crystal & symmetry & case & method & result \\
\hline
La$_{3}$Ag$_{4}$Au$_{4}$ & Immm & - & r2SCAN & absorption of a small sphere in water (400 to 700 nm) 31 μm²/μm³; absorption of a small sphere in water (700 to 1350 nm) 5.4 μm²/μm³ \\
Rb$_{2}$Re$_{3}$S$_{6}$ & C2/c & - & r2SCAN & mean electron mass 2.10 m_e \\
HfTi$_{2}$Sn & P4/mmm & - & r2SCAN & net moment 0.00 μB/atom \\
C3N & Cmmm & - & r2SCAN+rVV10 & elastic constant (C11) 580 GPa; elastic constant (C12) 107 GPa; elastic constant (C13) -0.7 GPa; elastic constant (C22) 583 GPa; elastic constant (C23) -2.8 GPa; elastic constant (C33) 18.9 GPa \\
MgPdPt$_{4}$ & P2$_{1}$/m & - & r2SCAN & energy of formation -0.39 eV/atom \\
GeAs$_{2}$O$_{4}$ & P2$_{1}$/c & gallium at the germanium position, in the growth limit that most favours this defect & r2SCAN with HSE06 band edges & formation energy with Fermi level at valence band top (charge +1) -0.58 eV; formation energy with Fermi level at valence band top (charge 0) 0.96 eV; formation energy with Fermi level at valence band top (charge -1) 2.69 eV \\
InGeTe$_{3}$ & R$\bar{3}$ & - & r2SCAN+rVV10 & energy above hull 0.0 meV/atom; cohesive energy 3.11 eV/atom; density 5.95 g/cm³; formation energy with spin-orbit coupling -0.262 eV/atom \\
LiSnAs & R$\bar{3}$m & - & PBEsol & lattice constant a 4.201 Å; lattice constant c 25.61 Å; density 5.105 g/cm³; mean distance to the nearest neighbour 2.671 Å; shortest distance between two atoms 2.608 Å \\